Simulation summary

Compound; Space group; Functional; Conventional cell volume [Å³]; Number of atoms in the cell
BiCu₃FeO₁₂Sr₃Y₂; #38; r2SCAN+U; 573.8; 44
Tb2BC; C2/m; r²SCAN; 309.1; 16